When Ag3NiNbO5 (No. 99) is calculated with r2SCAN+U, the volume of the unit cell (Z = 1) is 138.7 Å³ and the volume per atom is 13.87 Å³.
We ran r²SCAN on SrAsP2 (No. 12) and found that its volume of the unit cell (16 atoms) is 373.8 Å³.
When Sr4GeSeBr2 (P2/m) is calculated with LDA, the volume of the unit cell is 247.7 Å³ and the number of formula units Z is 1.
We ran PBE+U on TiGeO4 (No. 65) and found that its volume of the unit cell is 123.3 Å³ and its number of formula units Z is 2.
When AcGaGe (No. 156) is calculated with r²SCAN, the volume of the unit cell is 77.61 Å³ and the number of formula units Z is 1.
When Mg2Sc2Ag3Zn (No. 115) is calculated with HSE, the volume of the unit cell (8 atoms) is 151.6 Å³.
We ran SevenNet-0 (machine-learned potential) on ZrPdNiGe (No. 216) and found that its volume of the unit cell is 255.1 Å³, its number of atoms in the cell is 16 and its volume per atom is 15.94 Å³.
When NbMoCo6 (No. 123) is calculated with GGA-PBEsol, the volume of the unit cell (Z = 1) is 91.82 Å³.
When K4Ti3O8 (No. 166) is calculated with r²SCAN, the volume of the unit cell (hexagonal axes, Z = 3) is 818.1 Å³ and the volume per atom is 18.18 Å³.
We ran GGA-PBE on GdYSc2O6 (No. 26) and found that its volume of the unit cell is 252.2 Å³ and its number of atoms in the cell is 20.
We ran GGA-PBE on wurtzite MgO (P63mc) and found that its volume of the unit cell is 48.84 Å³ and its number of formula units Z is 2.
When CsKTl2Cl4 (No. 10) is calculated with r2SCAN+rVV10, the volume of the unit cell (8 atoms) is 273.3 Å³.
When Au3Ag (I4/mmm) is calculated with HSE, the volume of the unit cell is 140.5 Å³ and the number of formula units Z is 2.
When PbCd2MnCl8 (No. 10) is calculated with r2SCAN+U+rVV10, the volume of the unit cell is 305.2 Å³ and the number of formula units Z is 1.
When SrGeNb2O8 (No. 12) is calculated with mBEEF, the volume of the unit cell is 368.8 Å³, the number of atoms in the cell is 24 and the volume per atom is 15.37 Å³.
When GdRu2GeSi (I4mm) is calculated with r²SCAN, the volume of the unit cell is 172.6 Å³, the number of atoms in the cell is 10 and the volume per atom is 17.26 Å³.
When LiAuI4 (P21/c) is calculated with r2SCAN+rVV10, the volume of the unit cell is 398.5 Å³ and the number of atoms in the cell is 12.
When RbKAu (No. 62) is calculated with r²SCAN, the volume of the unit cell is 488.2 Å³ and the number of atoms in the cell is 12.
When RhCuH (No. 123) is calculated with r²SCAN, the volume of the unit cell is 28.14 Å³ and the number of atoms in the cell is 3.
When Al3Sb2Se (No. 71) is calculated with GGA-PBEsol, the volume of the unit cell (Z = 2) is 261.5 Å³.
When Zn5SeTe4 (No. 44) is calculated with GGA-PBEsol, the volume of the unit cell is 535.4 Å³ and the number of formula units Z is 2.
When Lu2WRu6Sn3 (Immm) is calculated with r²SCAN, the volume of the unit cell (24 atoms) is 397.4 Å³.
When hexagonal U2N3 is calculated with rVV10, the volume of the unit cell (5 atoms) is 70.40 Å³.
When Sc2S3 (Fddd) is calculated with GGA-PBEsol, the volume of the unit cell (80 atoms) is 1642 Å³.
We ran HSE on Mg3HgTe2Se2 (No. 35) and found that its volume of the unit cell is 486.1 Å³ and its number of atoms in the cell is 16.
We ran GGA-PBEsol on Tl2Li2SeTe (P4mm) and found that its volume of the unit cell is 150.9 Å³ and its number of atoms in the cell is 6.
When InAl2P3 (No. 44) is calculated with r²SCAN, the volume of the unit cell is 264.5 Å³ and the number of atoms in the cell is 12.
We ran r2SCAN+U+rVV10 on CoBr2·6H2O (No. 12) and found that its volume of the unit cell is 422.1 Å³ and its number of formula units Z is 2.
When RuCoCu2Al6 (No. 156) is calculated with HSE, the volume of the unit cell (10 atoms) is 145.3 Å³.
When GeSi4C5 (No. 160) is calculated with PET-MAD-S 1.6 (machine-learned potential), the volume of the unit cell (hexagonal axes, 30 atoms) is 320.1 Å³.
We ran GGA-PBEsol on MgZn3O4 (No. 38) and found that its volume of the unit cell is 189.5 Å³ and its number of formula units Z is 2.
When ZrPt6Al (No. 123) is calculated with MACE-MPA-0 (machine-learned potential), the volume of the unit cell (8 atoms) is 126.7 Å³.